First-principles data

Li3FeN2 (Ibam, #72) by r²SCAN => net moment 0.00 μB/formula unit
Ge2TeSe (R3m) by r2SCAN+rVV10 => total magnetic moment 0.00 μB per formula unit
MnFeAs2 (Pmn2_1, #31) by r²SCAN => net magnetic moment 1.01 μB/formula unit
NbRuCoTi (F-43m, #216) by MS-PBEl (remark: not the ground state) => total magnetic moment 1.75 μB/formula unit
Sr2Ru3PdAs4 (C222) by r²SCAN => net moment per formula unit 0.00 μB
TlBiO2 (C2/c, #15) by r²SCAN => net magnetic moment 0.00 μB/formula unit
Ba3Ir2O9 (R-3c, #167) by r2SCAN+rVV10 => M_tot per f.u. 0.00 μ_B
MnPd2Au9 (P4/mmm, #123) by r²SCAN => magnetic moment 4.67 μB/formula unit
Fe8Ga (Immm, #71) by HISS (remark: another spin order may be lower) => magnetic moment 22.12 μB per formula unit
Sr3RuCu2 (P6_3/mcm, #193) by r²SCAN => net moment per formula unit 0.00 μB
Ho3AsS2 (Immm, #71) by r2SCAN+rVV10 (remark: 4f moments left out) => total magnetic moment per formula unit 0.00 μB
PbLa2O5 (Pnma, #62) by r²SCAN => magnetic moment 0.00 μB/formula unit
Ca5P3 (C2/m, #12) by r2SCANh (remark: the magnetic order is undecided) => total magnetic moment per formula unit 1.00 μB
NaNiF4 (Immm, #71) by r2SCAN+U => total spin moment per formula unit 0.00 μB
Ge2As2Te5 (P-3m1, #164) by r2SCAN+rVV10 => total magnetic moment 0.00 μB/formula unit
Ba2CrRuO6 (P6_3mc, #186) by r²SCAN => magnetic moment 0.00 μB per formula unit